Calculated properties

* tetragonal Co8In in I4/mmm, (001) surface plane, 3.6 Å thin film: PBEsol+DMFT γel 382.59 mJ/(mol K²)
* NaVTe2 in C2/m: r2SCAN+rVV10 energy above the convex hull 0.0 meV/atom, cohesive energy of the solid 3.55 eV atom⁻¹, density of states at the Fermi energy 0.25 per eV per atom, bare electronic specific heat coefficient γ 2.36 mJ/(mol K²), density 5.28 g/cc, energy of formation including the spin-orbit interaction -0.778 eV atom⁻¹
* hexagonal MgCo6As4 in P-6m2: PBEsol+DMFT γel 26.62 mJ/(mol K²)
* tetragonal Ta3Cr in P4/mmm: PBEsol min. optical phonon freq. at Γ (imag. as negative) 119.8 1/cm, average linear thermal expansion coefficient at 300 K 7.082 ppm/°C, average Grüneisen parameter at 300 K 1.803, heat capacity Cp at 300 K 100.04 J/(mol K), third-law entropy at 298.15 K 146.56 J/(mol K)
* monoclinic PdPtGa2 in P21: r2SCAN energy above the convex hull 2 meV/atom, cohesive energy of the solid 4.55 eV atom⁻¹, density of states at the Fermi energy 0.22 per eV per atom, bare electronic specific heat coefficient γ 2.04 mJ/(mol K²), density 12.36 g/cc, energy of formation including the spin-orbit interaction -0.665 eV atom⁻¹
* La2Cu3AgSn4 in P-4m2: r2SCAN energy above the convex hull 10 meV/atom, cohesive energy of the solid 4.03 eV atom⁻¹, density of states at the Fermi energy 0.35 per eV per atom, bare electronic specific heat coefficient γ 8.2 mJ/(mol K²), density 7.86 g/cc, energy of formation including the spin-orbit interaction -0.485 eV atom⁻¹
* tetragonal Sc3Ru2Tl in P4/mmm: PBEsol+DMFT γel 7.632 mJ/(mol K²)
* amorphous 61.3TiO2–31.2SiO2–7.5Ta2O5 (mol%): r2SCAN+rVV10 (remark: a learned potential made the glass) S_vib(300 K) 2.04 k_B per atom, ZPE 83.0 meV/atom